Calculated properties

We ran DFT-LDA on Pb2HfZrO6 (space group P4/mmm) and found that its cell volume is 137.1 Å³ and its number of formula units Z is 1.

We ran r2SCAN+rVV10 on P4N4Cl8 (K form) and found that its cell volume (Z = 2) is 668.2 Å³.

We ran r2SCAN meta-GGA on indium diiodide (InI2) (space group Pnna) and found that its cell volume is 1076 Å³, its number of formula units Z is 8 and its volume per atom is 44.83 Å³.

We ran r2SCAN+rVV10 on RbTlCl2 (space group P4/mmm) and found that its cell volume is 133.7 Å³ and its number of formula units Z is 1.

We ran DFT-LDA on MoSeTe (space group P63mc) and found that its cell volume (Z = 2) is 132.3 Å³.

When 2MC-Sb5O7I is calculated with PBE0, the cell volume (Z = 4) is 1071 Å³.

When Mg2Ge2S3Te3 (space group Cm) is calculated with r2SCAN meta-GGA, the cell volume is 519.2 Å³, the number of formula units Z is 2 and the volume per atom is 25.96 Å³.

We ran GFN1-xTB (tight binding) on 1T-titanium disulfide (space group P-3m1) (remark: doubtful: it relaxed to a cell whose proportions differ from the given one's by over 8%) and found that its cell volume is 51.95 Å³ and its number of atoms in the cell is 3.

When uranium nitride (UN) (space group Fm-3m) is calculated with MS-B86bl, the cell volume (8 atoms) is 112.2 Å³ and the volume per atom is 14.02 Å³.

We ran r2SCAN+U on FeP2O4F4 (space group C2) and found that its cell volume (22 atoms) is 329.1 Å³.

We ran r2SCAN meta-GGA on Rb2SnSe2O8 (space group R-3m) and found that its cell volume (hexagonal axes, Z = 3) is 629.7 Å³.

When ordered InP0.5Sb0.5 (space group R3m) is calculated with DFT (PBEsol), the cell volume (hexagonal axes, 24 atoms) is 715.8 Å³ and the volume per atom is 29.83 Å³.

We ran HSE06 hybrid DFT on PbFCl-type lanthanum oxychloride and found that its cell volume is 117.5 Å³ and its number of formula units Z is 2.

When PdTe2Se3 (space group Pm) is calculated with HISS+SOC, the cell volume is 151.2 Å³ and the number of formula units Z is 1.

When Ga2BiPO8 (space group Cmmm) is calculated with SevenNet-0 (machine-learned potential), the cell volume (24 atoms) is 253.4 Å³.

When NiCuAl2 (space group P4/mmm) is calculated with PET-OMat-S (machine-learned potential), the cell volume is 50.30 Å³, the number of formula units Z is 1 and the volume per atom is 12.58 Å³.